Simulation summary

| Crystal | Space group | Case | Method | Result |
|---|---|---|---|---|
| Ca3PtGa3Sn2 | #189 | - | DFT (r2SCAN) | quadrupole coupling size (Ga) 25.2 MHz; highest NQR line (Ga) 12.7 MHz; field gradient Vzz (Sn) -27.8 ×10²¹ V/m²; field gradient's asymmetry (Sn) 0.00 |
| CsLi2(NH2)3 | #63 | - | r²SCAN+rVV10 | nearest neighbours (N–H) 1.02 Å; nearest neighbours (Li–N) 2.05 Å; nearest neighbours (Cs–N) 3.20 Å |
| Si(100) [Fd-3m] deposited on Bi4Te3(10-14) [R-3m] | - | - | r²SCAN+rVV10 | work of separation 1.34 J/m²; shortest distance across 2.54 Å; interface dipole 0.29 eV |
| In2PoSe2 | #109 | - | r²SCAN+rVV10 shifted to the HSE06 gap | refractive index at 589 nm (across c) 3.00; refractive index at 589 nm (along c) 3.01 |
| UFe4P12 | #204 | - | r²SCAN and PBEsol+U | static permittivity 34.3 |
| ZnGa2S4 | #111 | n-type carriers | r²SCAN + SOC | Seebeck coefficient at 600 K (doping 1e+18 per cm³) -410 μV/K; Seebeck coefficient at 600 K (doping 1e+19 per cm³) -222 μV/K; Seebeck coefficient at 600 K (doping 1e+20 per cm³) -108 μV/K |
| KAlTe2 | #140 | calculated at 600 K | r²SCAN+rVV10 | frequency below which heat is carried (50%) 46 cm-1; frequency below which heat is carried (90%) 295 cm-1 |
| Ca3Sb2 | #164 | - | r²SCAN+rVV10 | mean on site force constant (Ca) 62 N/m; mean on site force constant (Sb) 81 N/m |